First-principles data

We ran DFT-r2SCAN on orthorhombic TaVNiIr [Pmmm, No. 47] and found that its E above hull is 98 meV per atom, its cohesive energy (E_coh) is 6.53 eV/atom, its density of states at the Fermi energy is 0.57 per eV per atom, its bare linear specific-heat coefficient γb is 5.36 mJ/(mol K²), its crystal density is 14.43 g/cm³ and its ΔEf with SOC is -0.435 eV/atom.
When YRhPO [P4/nmm] is calculated with DFT-r2SCAN, the E above hull is 20 meV per atom, the cohesive energy (E_coh) is 6.19 eV/atom, the density of states at the Fermi energy is 0.39 per eV per atom, the bare linear specific-heat coefficient γb is 3.64 mJ/(mol K²) and the crystal density is 6.36 g/cm³.
We ran DFT-r2SCAN on tetragonal La2Rh4InGa3 [P-4m2, No. 115] and found that its E above hull is 33 meV per atom, its cohesive energy (E_coh) is 4.89 eV/atom, its density of states at the Fermi energy is 0.42 per eV per atom, its bare linear specific-heat coefficient γb is 10.0 mJ/(mol K²) and its crystal density is 8.61 g/cm³.
When Rh4GaSb [Cmcm] is calculated with DFT-r2SCAN, the E above hull is 37 meV per atom, the cohesive energy (E_coh) is 4.92 eV/atom, the density of states at the Fermi energy is 0.70 per eV per atom, the bare linear specific-heat coefficient γb is 9.84 mJ/(mol K²), the crystal density is 11.24 g/cm³ and the ΔEf with SOC is -0.389 eV/atom.
We ran DFT-r2SCAN on Yb5Ag3 [I4/mcm] and found that its E above hull is 3 meV per atom, its cohesive energy (E_coh) is 2.63 eV/atom, its density of states at the Fermi energy is 0.97 per eV per atom, its bare linear specific-heat coefficient γb is 18.32 mJ/(mol K²), its crystal density is 9.07 g/cm³ and its ΔEf with SOC is -0.292 eV/atom. As measured, it has a density of 8.41 g/cm³ (Cr5B3 type, X-ray density, X-ray diffraction).
We ran DFT-r2SCAN on orthorhombic Mg5Ag6Ge [Immm, No. 71] and found that its E above hull is 75 meV per atom, its cohesive energy (E_coh) is 2.60 eV/atom, its density of states at the Fermi energy is 0.25 per eV per atom, its bare linear specific-heat coefficient γb is 7.0 mJ/(mol K²) and its crystal density is 6.51 g/cm³.
We ran DFT-r2SCAN on orthorhombic Ca2AuZn3 [Fmmm, No. 69] and found that its E above hull is 31 meV per atom, its cohesive energy (E_coh) is 2.46 eV/atom, its density of states at the Fermi energy is 0.46 per eV per atom, its bare linear specific-heat coefficient γb is 6.48 mJ/(mol K²), its crystal density is 6.03 g/cm³ and its ΔEf with SOC is -0.466 eV/atom.
We ran DFT-r2SCAN on monoclinic Rh4Si3As [Pm, No. 6] and found that its E above hull is 22 meV per atom, its cohesive energy (E_coh) is 5.61 eV/atom, its density of states at the Fermi energy is 0.19 per eV per atom, its bare linear specific-heat coefficient γb is 3.52 mJ/(mol K²) and its crystal density is 8.31 g/cm³.
We ran DFT-r2SCAN on tetragonal HoAu2Si2 [I4/mmm, No. 139] (remark: 4f levels left out) and found that its E above hull is 14 meV per atom, its density of states at the Fermi energy is 0.23 per eV per atom, its bare linear specific-heat coefficient γb is 2.65 mJ/(mol K²), its crystal density is 11.23 g/cm³ and its ΔEf with SOC is -0.578 eV/atom.
We ran DFT-r2SCAN on orthorhombic TaCo2B3 [Pnma, No. 62] and found that its E above hull is 12 meV per atom, its cohesive energy (E_coh) is 6.50 eV/atom, its density of states at the Fermi energy is 0.35 per eV per atom, its bare linear specific-heat coefficient γb is 4.98 mJ/(mol K²), its crystal density is 10.37 g/cm³ and its ΔEf with SOC is -0.501 eV/atom.
When cubic Sc12MgNi6 [Im-3, No. 204] is calculated with DFT-r2SCAN, the E above hull is 50 meV per atom, the cohesive energy (E_coh) is 4.38 eV/atom, the density of states at the Fermi energy is 1.23 per eV per atom, the bare linear specific-heat coefficient γb is 55.3 mJ/(mol K²) and the crystal density is 4.08 g/cm³.
We ran DFT-r2SCAN on orthorhombic Dy6Co2Al [Immm, No. 71] and found that its E above hull is 6 meV per atom, its density of states at the Fermi energy is 0.62 per eV per atom, its bare linear specific-heat coefficient γb is 13.23 mJ/(mol K²), its crystal density is 8.55 g/cm³ and its M_tot (excl. 4f) is 0.00 μB per formula unit.
We ran DFT-r2SCAN on tetragonal Ca5Ge3F [I4/mcm, No. 140] and found that its E above hull is 0.0 meV per atom, its cohesive energy (E_coh) is 3.87 eV/atom, its density of states at the Fermi energy is 0.41 per eV per atom, its bare linear specific-heat coefficient γb is 8.82 mJ/(mol K²) and its crystal density is 3.36 g/cm³.
When trigonal NbV3Ga2C2 [P3m1, No. 156] is calculated with DFT-r2SCAN, the E above hull is 26 meV per atom, the cohesive energy (E_coh) is 5.73 eV/atom, the density of states at the Fermi energy is 0.58 per eV per atom, the bare linear specific-heat coefficient γb is 10.88 mJ/(mol K²) and the crystal density is 6.80 g/cm³.
We ran DFT-r2SCAN on orthorhombic Eu3Au [Pnma, No. 62] and found that its E above hull is 0.0 meV per atom, its cohesive energy (E_coh) is 2.98 eV/atom, its density of states at the Fermi energy is 1.05 per eV per atom, its bare linear specific-heat coefficient γb is 9.92 mJ/(mol K²), its crystal density is 7.89 g/cm³ and its ΔEf with SOC is -0.504 eV/atom.
When rhombohedral Hf2InP [R-3m, No. 166] is calculated with DFT-r2SCAN, the E above hull is 74 meV per atom, the cohesive energy (E_coh) is 5.44 eV/atom, the density of states at the Fermi energy is 0.31 per eV per atom, the bare linear specific-heat coefficient γb is 2.92 mJ/(mol K²), the crystal density is 10.14 g/cm³ and the ΔEf with SOC is -0.815 eV/atom.
We ran DFT-r2SCAN on monoclinic La8Ga2Ge [C2/m, No. 12] and found that its E above hull is 62 meV per atom, its cohesive energy (E_coh) is 4.15 eV/atom, its density of states at the Fermi energy is 0.93 per eV per atom, its bare linear specific-heat coefficient γb is 24.2 mJ/(mol K²) and its crystal density is 6.50 g/cm³.
We ran DFT-r2SCAN on tetragonal RhPt4Zn5 [P4/mmm, No. 123] and found that its E above hull is 33 meV per atom, its cohesive energy (E_coh) is 4.13 eV/atom, its density of states at the Fermi energy is 0.28 per eV per atom, its bare linear specific-heat coefficient γb is 6.7 mJ/(mol K²), its crystal density is 14.42 g/cm³ and its ΔEf with SOC is -0.550 eV/atom.
When cubic Ru2HfGa [Fm-3m, No. 225] is calculated with DFT-r2SCAN, the E above hull is 17 meV per atom, the cohesive energy (E_coh) is 6.09 eV/atom, the density of states at the Fermi energy is 0.88 per eV per atom, the bare linear specific-heat coefficient γb is 8.32 mJ/(mol K²), the crystal density is 12.34 g/cm³ and the ΔEf with SOC is -0.646 eV/atom.
When orthorhombic CaAgAuAl2 [Imm2, No. 44] is calculated with DFT-r2SCAN, the E above hull is 99 meV per atom, the cohesive energy (E_coh) is 3.54 eV/atom, the density of states at the Fermi energy is 0.45 per eV per atom, the bare linear specific-heat coefficient γb is 5.30 mJ/(mol K²), the crystal density is 6.46 g/cm³ and the ΔEf with SOC is -0.437 eV/atom.
We ran DFT-r2SCAN on rhombohedral Sc2C [R-3m, No. 166] and found that its E above hull is 0.0 meV per atom, its cohesive energy (E_coh) is 5.80 eV/atom, its density of states at the Fermi energy is 0.54 per eV per atom, its bare linear specific-heat coefficient γb is 3.84 mJ/(mol K²) and its crystal density is 3.18 g/cm³.
When orthorhombic SrZn2GaSi [Imm2, No. 44] is calculated with DFT-r2SCAN, the E above hull is 31 meV per atom, the cohesive energy (E_coh) is 2.82 eV/atom, the density of states at the Fermi energy is 0.20 per eV per atom, the bare linear specific-heat coefficient γb is 2.35 mJ/(mol K²) and the crystal density is 5.39 g/cm³.
When tetragonal HfTiMn2 [P4/mmm, No. 123] is calculated with DFT-r2SCAN, the E above hull is 111 meV per atom, the cohesive energy (E_coh) is 4.41 eV/atom, the density of states at the Fermi energy is 1.31 per eV per atom, the bare linear specific-heat coefficient γb is 12.32 mJ/(mol K²), the crystal density is 8.57 g/cm³ and the ΔEf with SOC is -0.041 eV/atom.
We ran DFT-r2SCAN on ZrNi3As2 [C2/m] and found that its E above hull is 28 meV per atom, its cohesive energy (E_coh) is 4.85 eV/atom, its density of states at the Fermi energy is 0.49 per eV per atom, its bare linear specific-heat coefficient γb is 6.96 mJ/(mol K²) and its crystal density is 8.32 g/cm³.